## orthorhombic YSb3 [Pmm2]
r2SCAN+rVV10 results
mean atomic volume: 30 Å^3/atom

## Ca2Sc4P3O2 [I4/mmm]
r²SCAN results
mean atomic volume: 18 Å^3/atom

## In2AlGaP3As [Cm], -1% biaxial strain in the (010) plane
GFN1-xTB (tight binding) results
mean atomic volume: 24 Å^3/atom

## orthorhombic SrLa2Te4 [Imma]
r2SCAN+rVV10 results
mean atomic volume: 40 Å^3/atom

## Zr2InN [P63/mmc]
OFR2 results
mean atomic volume: 17 Å^3/atom

## Zn2CrS4 [Cm]
r2SCAN+rVV10 results
mean atomic volume: 19 Å^3/atom

## Au7AgCuSn3 [Imm2], +1.2% uniaxial strain along [010]
MACE-MPA-0 (machine-learned potential) results
mean atomic volume: 19 Å^3/atom

## orthorhombic Sc5MgRu6 [Immm]
r²SCAN results
mean atomic volume: 16 Å^3/atom